| compound | symmetry | method | formation energy [eV per atom] |
|---|---|---|---|
| orthorhombic In1 Li1 Mg2 | Cmcm | DFT (r2SCAN) | -0.20 |
| orthorhombic Ce1 Ga2 Ni1 | Cmmm | DFT (r2SCAN) | -0.64 |
| cubic Al1 Pb3 | Pm-3m | PET-OMAD-S (machine-learned potential) | 0.17 |
| tetragonal Be1 Ca1 Mg1 N2 | I4mm | DFT (r2SCAN) | -0.95 |
| monoclinic Ba2 Cu1 P2 | C2/m | r²SCAN+rVV10 | -0.81 |
| TaRuRhTi | P4mm | DFT (PBEsol) | -0.55 |
| monoclinic P2 Pb2 Se6 | P2_1/c | r²SCAN+rVV10 | -0.41 |
| monoclinic B2 F7 Rb1 | C2 | DFT (r2SCAN) | -3.14 |
| hexagonal BaZrSe3 | - | r²SCAN+rVV10 | -1.89 |
| monoclinic In1 Li1 O6 Pd2 | C2/m | DFT (r2SCAN) | -1.03 |
| orthorhombic Fe1 N3 Y2 | Immm | DFT (r2SCAN) | -1.39 |
| monoclinic Cl1 Hf1 I1 | C2/m | r²SCAN+rVV10 | -1.33 |
| YAlN2 | P3m1 | PET-MAD-S 1.6 (machine-learned potential) | -1.44 |
| monoclinic Cl3 O1 Re1 | C2/m | r²SCAN+rVV10 | -1.13 |
| Sn3P4O12F6 | P-1 | r²SCAN+rVV10 | -2.33 |
| trigonal Ge1 Nb2 O6 | P-3m1 | SevenNet-0 (machine-learned potential) | -2.07 |